Calculated properties

| Compound | Space group | Functional | Result |
|---|---|---|---|
| O1 Rb1 Zn1 | Immm, orthorhombic | r²SCAN+rVV10 | conventional cell volume (Z = 4) 292.2 Å³; volume per atom 24.35 Å³ |
| C4 Dy1 Fe4 | P42/n, tetragonal | GGA-PBE | unit-cell volume (Z = 2) 174.1 Å³ |
| MgGa2SiN4 | I-42m | HSE06+D3 | unit cell volume (16 atoms) 170.9 Å³; volume per atom 10.68 Å³ |
| Mg1 O3 Zn2 | Cc, monoclinic | MACE-MPA-0 (machine-learned potential) | cell volume V 295.6 Å³; number of atoms in the cell 24; volume per atom 12.32 Å³ |
| Mg1 Te2 Zn1 | P3m1, trigonal | GGA-PBEsol | cell volume 122.4 Å³; number of formula units Z 1 |
| Zn4Ga3Al4 | Amm2 | r²SCAN | cell volume V 363.4 Å³; number of formula units Z 2 |
| Cu2 In2 S3 Se2 Zn1 | Cm, monoclinic | GGA-PBEsol | unit-cell volume 434.6 Å³; number of atoms in the cell 20 |
| tetragonal thallium monosulfide | I4/mcm, tetragonal | vdW-DF2 | volume of the conventional unit cell 485.8 Å³; number of formula units Z 8; volume per atom 30.36 Å³ |
| Mg2LiCuV2O8 | Amm2 | GGA-PBEsol | unit-cell volume (28 atoms) 302.1 Å³ |
| Ag1 K2 Na1 O2 | I4/mmm, tetragonal | PET-OMat-S (machine-learned potential) | unit cell volume 266.2 Å³; number of atoms in the cell 12 |
| Ag1 Au1 In2 Ni1 | P3m1, trigonal | HISS | unit cell volume (Z = 1) 94.80 Å³; volume per atom 18.96 Å³ |
| As5 H3 S4 | P1, triclinic | r²SCAN+rVV10 | volume of the conventional unit cell (12 atoms) 289.6 Å³ |